{"formula": "orthorhombic Zn4Hf3Mg", "sg": "#47", "xc": "r2SCAN", "free-carrier plasma frequency [eV]": 3.00, "root mean square (RMS) electron velocity on the Fermi surface [×10⁵ m/s]": 3.26, "figure of merit ρ_0λ [×10⁻¹⁶ Ω m²]": 20.1, "ω_p,min [eV]": 2.72, "max. plasma freq. [eV]": 3.46, "figure of merit ρλ along the optimal transport axis [×10⁻¹⁶ Ω m²]": 16.6}
{"formula": "triclinic Mn12O7F17", "sg": "#1", "xc": "r²SCAN+U", "avg. Bader charge (Mn) [e]": 1.81, "avg. Bader charge (O) [e]": -1.16, "avg. Bader charge (F) [e]": -0.80}
{"formula": "tetragonal Ag2BaGe2", "sg": "#139", "xc": "r2SCAN", "principal EFG component V_zz at the Ba site [×10²¹ V/m²]": 3.83, "(V_xx − V_yy)/V_zz at the Ba site": 0.00, "modulus of the barium nuclear quadrupole coupling e²Qq/h [MHz]": 21.8, "highest NQR transition frequency for Ba [MHz]": 10.9, "principal EFG component V_zz at the Ge site [×10²¹ V/m²]": 4.16, "(V_xx − V_yy)/V_zz at the Ge site": 0.00}
{"formula": "trigonal InCaTlCl6", "sg": "#163", "xc": "HSE06", "calculated direct gap E_g^dir [eV]": 4.25, "calculated band-gap energy (incl. SOC) [eV]": 4.16, "calculated minimum vertical band gap in the presence of SOC [eV]": 4.21}
{"formula": "(100)-oriented monoclinic MoK2O3S surface", "sg": "#12", "case": "terminated by K over O", "xc": "r2SCAN", "perpendicular relaxation of the outermost potassium atoms away from the slab's central plane [angstrom]": -0.22}
{"formula": "monoclinic VPO5", "sg": "#15", "xc": "r2SCAN", "shear modulus of elasticity [GPa]": 56, "Young modulus [GPa]": 147}
{"formula": "orthorhombic CuHf2LaP4", "sg": "#63", "xc": "r2SCAN", "La 5d partial density of states at the Fermi level per eV per La atom": 0.058, "La 4f partial density of states at the Fermi level per eV per La atom": 0.064, "Hf 5d partial density of states at the Fermi level per eV per Hf atom": 0.16, "Cu 3d partial density of states at the Fermi level per eV per Cu atom": 0.087, "P 3p partial density of states at the Fermi level per eV per P atom": 0.14}
{"formula": "ZrVCo", "sg": "Imma", "xc": "r2SCAN", "heat of formation [eV atom⁻¹]": -0.16}
{"formula": "CuClF2", "sg": "P-1", "xc": "r²SCAN+rVV10", "μ_Cu [μ_B]": 0.76}
{"formula": "HfGe", "sg": "Cmcm", "xc": "r²SCAN+SOC", "average volume per atom [Å³ per atom]": 18.1}
{"formula": "hexagonal AgPtMg4Ge2", "sg": "#187", "xc": "PBEsol", "bulk modulus B [GPa]": 75}
{"formula": "tetragonal BiGaIr2Nb2", "sg": "#122", "case": "keeping the Nb2Co2GaBi lattice", "xc": "HSE06", "remark": "doubtful", "electron effective mass m* [m_e]": 0.23}
{"formula": "(001)-oriented monoclinic CrInO4F surface", "sg": "#12", "case": "terminated by O over Cr", "xc": "r2SCAN", "occupied surface-state level above the bulk VBM [eV]": 0.54, "isotropic surface stress f (tensile positive) [N/m]": 1.2}
{"formula": "TiVInC", "sg": "P-3m1", "xc": "r2SCAN", "free-carrier plasma frequency [eV]": 2.59, "root mean square (RMS) electron velocity on the Fermi surface [×10⁵ m/s]": 2.56, "figure of merit ρ_0λ [×10⁻¹⁶ Ω m²]": 22.0, "ω_p,min [eV]": 1.62, "max. plasma freq. [eV]": 2.96, "figure of merit ρλ along the optimal transport axis [×10⁻¹⁶ Ω m²]": 16.3}
{"formula": "orthorhombic Ta5Hf3C4", "sg": "#26", "xc": "r2SCAN", "bulk modulus B [GPa]": 227}
{"formula": "ZrVP", "sg": "Pnma", "case": "(100) surface, ending in P over V", "xc": "r2SCAN", "γ_surf [J/m²]": 2.45}
{"formula": "Ca7Pt2Au2", "sg": "Imm2", "xc": "r2SCAN", "reflectivity for light of wavelength 450 nm [%]": 47, "reflectivity for light of wavelength 550 nm [%]": 66, "reflectivity for light of wavelength 633 nm [%]": 70, "reflectivity for light of wavelength 650 nm [%]": 70}
{"formula": "Ti4NbNi", "sg": "P4/mmm", "xc": "r2SCAN", "stiffness coefficient c11 [GPa]": 218, "stiffness coefficient c12 [GPa]": 84.6, "stiffness coefficient c13 [GPa]": 129, "stiffness coefficient c33 [GPa]": 140, "stiffness coefficient c44 [GPa]": 61.2, "stiffness coefficient c66 [GPa]": 26.2}
{"formula": "TiMo2Pt", "sg": "P42/mmc", "xc": "PBEsol", "lowest zone-centre optic mode frequency (negative when imaginary) [1/cm]": 55.73}
{"formula": "tetragonal Ir2CeB2C", "sg": "#139", "xc": "r2SCAN", "density of states at the Fermi energy including spin-orbit interaction [per eV per atom]": 0.37}
{"formula": "Pd3CuS", "sg": "P21", "xc": "r2SCAN", "reflectivity for light of wavelength 450 nm [%]": 53, "reflectivity for light of wavelength 550 nm [%]": 59, "reflectivity for light of wavelength 633 nm [%]": 61, "reflectivity for light of wavelength 650 nm [%]": 61}
{"formula": "RbLiCN2", "sg": "P2/c", "xc": "r2SCAN", "effective electron mass along c* [m_e]": 0.69, "electron effective mass along b [m_e]": 0.90, "conduction-band effective mass along a [m_e]": 1.1}
{"formula": "trigonal CoSe2", "sg": "#164", "xc": "r²SCAN+rVV10", "principal EFG component V_zz at the Co site [×10²¹ V/m²]": 1.59, "(V_xx − V_yy)/V_zz at the Co site": 0.00, "modulus of the cobalt nuclear quadrupole coupling e²Qq/h [MHz]": 16.2, "highest NQR transition frequency for Co [MHz]": 3.46, "principal EFG component V_zz at the Se site [×10²¹ V/m²]": -0.27, "(V_xx − V_yy)/V_zz at the Se site": 0.00}
{"formula": "orthorhombic MnLi2Br4", "sg": "#65", "xc": "r²SCAN+U", "bulk modulus B [GPa]": 22}
{"formula": "monoclinic Eu2HFCl2", "sg": "#11", "case": "superlattice period 2 + 2", "xc": "r2SCAN", "heat of formation [eV atom⁻¹]": -2.64}
{"formula": "monoclinic CuCrSe4", "sg": "#10", "case": "keeping the CrAuSe4 lattice", "xc": "GAM", "density of states within about 0.4 eV of the Fermi energy [states/eV per atom]": 0.366, "largest on-site spin moment [μ_B]": 3.488}
{"formula": "Tl2TiI4Cl2", "sg": "C2/m", "xc": "r²SCAN+rVV10", "distance to the convex hull [meV atom⁻¹]": 16, "crystal binding energy relative to isolated atoms [eV atom⁻¹]": 3.09, "crystal density [g/cm^3]": 5.74, "DFT+SOC formation energy [eV atom⁻¹]": -1.038}
{"formula": "trigonal TaSeS", "sg": "#164", "xc": "r²SCAN+rVV10", "density of states at the Fermi energy including spin-orbit interaction [per eV per atom]": 0.59}
{"formula": "orthorhombic Sr2Ge", "sg": "Pnma", "xc": "r2SCAN", "ω_max [1/cm]": 170, "ω_LO,max at Γ [1/cm]": 170, "first moment of the normalized phonon density of states [1/cm]": 103, "Θ_D from the first moment of the phonon DOS [K]": 197, "largest phonon band gap [1/cm]": 0, "vibrational zero-point energy [meV atom⁻¹]": 19.1}
{"formula": "Ag2CO3", "sg": "P21/m", "case": "-1% uniaxial strain along [001]", "xc": "GW (G0W0 from HSE06)", "calculated min. direct gap [eV]": 3.547}
{"formula": "NiCuAs", "sg": "P4/nmm", "xc": "PBEsol", "ρλ along the c-axis [10⁻¹⁶ Ω m²]": 9.153}
{"formula": "CsV3O6(SeO3)2", "sg": "P63", "xc": "r²SCAN shifted to the HSE06 gap", "n(E ⊥ c) at 589 nm": 2.27, "index of refraction for c-polarized light (589 nm)": 1.96}